r²SCAN predicts that Sr₄SiSe₂ in I-42d, No. 122 has a volume of the conventional unit cell (Z = 4) of 870.0 Å³.

GGA-PBEsol gives CsTmS₂ in P6₃/mmc, No. 194 a volume of the conventional unit cell of 219.7 Å³ and a number of formula units Z of 2.

MACE-MPA-0 (machine-learned potential) predicts that CaPbCu₄O₆ in Pmm2, No. 25 has a volume of the conventional unit cell of 164.3 Å³, a number of formula units Z of 1 and a volume per atom of 13.69 Å³.

rigid-ion Morse (force field) predicts that MgO in F-43m has a volume of the conventional unit cell (Z = 4) of 97.00 Å³.

DFT-LDA gives Ga₇P₆As in R3m, No. 160 a volume of the conventional unit cell (hexagonal axes, 42 atoms) of 838.5 Å³ and a volume per atom of 19.96 Å³.

GGA-PBEsol predicts that RuIrGe₂ in Pmc2₁, No. 26 has a volume of the conventional unit cell (Z = 2) of 117.5 Å³ and a volume per atom of 14.69 Å³.

SevenNet-0 (machine-learned potential) predicts that InGa₂AlO₆ in Cm, No. 8 has a volume of the conventional unit cell (20 atoms) of 229.4 Å³.

GGA-PBEsol gives Ga₂AlN₃ in P6₃mc, No. 186 a volume of the conventional unit cell (12 atoms) of 132.8 Å³.

r2SCAN+rVV10 predicts that Bi₄O₂(SO₄)S₃ in P-1, No. 2 has a volume of the conventional unit cell of 493.1 Å³, a number of atoms in the cell of 28 and a volume per atom of 17.61 Å³.

GGA-PBE gives rock-salt cesium chloride a volume of the conventional unit cell of 347.1 Å³ and a number of formula units Z of 4.

HSE predicts that V₂MoSi₂ in P4/mbm, No. 127 has a volume of the conventional unit cell of 132.0 Å³, a number of atoms in the cell of 10 and a volume per atom of 13.20 Å³.

r2SCAN+rVV10 gives In₂TeSe in R3m, No. 160 a volume of the conventional unit cell (hexagonal axes) of 391.0 Å³, a number of formula units Z of 3 and a volume per atom of 32.58 Å³.

r2SCAN+D4 predicts that 9R-barium ruthenate has a volume of the conventional unit cell (hexagonal axes, 45 atoms) of 616.5 Å³ and a volume per atom of 13.70 Å³.

r2SCAN+rVV10 gives CsAuHg in Imm2, No. 44 a volume of the conventional unit cell of 367.9 Å³, a number of atoms in the cell of 12 and a volume per atom of 30.66 Å³.

PET-OMat-S (machine-learned potential) predicts that HfV₈MoW₂ in P3m1, No. 156 has a volume of the conventional unit cell (Z = 1) of 177.3 Å³.

r²SCAN predicts that double perovskite Sr₂ErRuO₆ has a volume of the conventional unit cell of 270.0 Å³ and a number of formula units Z of 2.

r²SCAN predicts that SrPd₅ in F-43m, No. 216 has a volume of the conventional unit cell (Z = 4) of 431.9 Å³.

r2SCAN+rVV10 predicts that M-yttrium tantalate in C2/c, No. 15 has a volume of the conventional unit cell of 291.4 Å³ and a number of formula units Z of 4.

r2SCAN+rVV10 predicts that C9H11NO5S in P21 has a volume of the conventional unit cell of 508.1 Å³ and a number of atoms in the cell of 54.

MACE-MPA-0 (machine-learned potential) predicts that TiNbRuAl in F-43m, No. 216 has a volume of the conventional unit cell of 256.8 Å³ and a number of atoms in the cell of 16.

r²SCAN gives InGa2Sb3 in Cmc21 a volume of the conventional unit cell (Z = 4) of 740.4 Å³.

GGA-PBE predicts that Al2O3 in R-3 has a volume of the conventional unit cell (hexagonal axes) of 276.3 Å³, a number of formula units Z of 6 and a volume per atom of 9.209 Å³.

GGA-PBE predicts that HfZrSe₄ in P4/mmm, No. 123 has a volume of the conventional unit cell of 142.2 Å³, a number of formula units Z of 1 and a volume per atom of 23.69 Å³.

GGA-PBEsol gives IrAl3 in Pm-3m a volume of the conventional unit cell (4 atoms) of 56.84 Å³.